We ran PET-OMat-S (machine-learned potential) on InAlO3 [#161] and found that its volume of the unit cell (hexagonal axes) is 316.3 Å³ and its number of formula units Z is 6. When Li8GeO6 [#148] is calculated with PBEsol, the cell volume (hexagonal axes, Z = 3) is 361.5 Å³. When Mo3WS4Se2Te2 [#156] is calculated with r2SCAN+D3(BJ), the cell volume is 485.0 Å³ and the number of formula units Z is 2. We ran r2SCAN on BaCaAl4Se4Te4 [C222] and found that its volume of the unit cell (28 atoms) is 870.6 Å³. We ran LDA on FeMnSe2 [#115] and found that its unit-cell volume (Z = 1) is 66.86 Å³ and its volume per atom is 16.71 Å³. When ordered SrLaAgSe2.5S0.5 [#12] is calculated with PBEsol, the unit cell volume is 634.6 Å³ and the number of atoms in the cell is 24. We ran r2SCAN+U on W2CsO6 [#141] and found that its unit-cell volume is 552.6 Å³ and its number of atoms in the cell is 36. We ran r2SCAN on mercury sulfide [#59] and found that its unit cell volume (Z = 6) is 341.9 Å³ and its volume per atom is 28.49 Å³. We ran r2SCAN+rVV10 on Rb3La2NdS6 [C2/m] and found that its unit-cell volume (24 atoms) is 717.8 Å³. We ran r2SCAN on rock-salt palladium monocarbide and found that its cell volume (8 atoms) is 85.52 Å³. When SnInTe3 [#162] is calculated with LDA, the unit-cell volume is 325.4 Å³ and the number of formula units Z is 2. We ran PET-OMAD-S (machine-learned potential) on Si2CGe [#156] and found that its cell volume V (4 atoms) is 59.92 Å³. We ran PBEsol on Ru2HfSi2 [#139] and found that its cell volume V is 151.7 Å³ and its number of atoms in the cell is 10. When NiAl [#12] is calculated with MACE-MPA-0 (machine-learned potential), the unit cell volume (Z = 10) is 260.9 Å³. We ran PBEsol on Mg3P2 [P-3m1] and found that its cell volume (5 atoms) is 96.04 Å³. When IrCaO3F [#7] is calculated with r2SCAN, the unit cell volume is 155.6 Å³ and the number of formula units Z is 2. We ran Stillinger-Weber (force field) on ZnCd2Se3 [#44] and found that its unit cell volume is 311.3 Å³ and its number of formula units Z is 2. When ordered Ge0.5Si0.5C [#156] is calculated with LDA, the cell volume V (8 atoms) is 88.13 Å³. When Mg6CBi2 [#225] is calculated with r2SCAN, the unit cell volume is 740.9 Å³ and the number of formula units Z is 4. When Zn3Cd3Sn5GeAs12 [P1] is calculated with r2SCAN, the cell volume (Z = 1) is 631.0 Å³. When sodium triborate [#1] is calculated with r2SCAN, the conventional cell volume (Z = 1) is 103.5 Å³. We ran SevenNet-l3i5 (machine-learned potential) on Zn5La [#191] and found that its volume of the unit cell is 111.3 Å³ and its number of formula units Z is 1. When GaB5As6 [#25] is calculated with GFN1-xTB (tight binding), the volume of the conventional unit cell is 175.1 Å³ and the number of formula units Z is 1. We ran HSE06 on In2Ga4PBi5 [#156] and found that its cell volume (Z = 1) is 382.8 Å³ and its volume per atom is 31.90 Å³.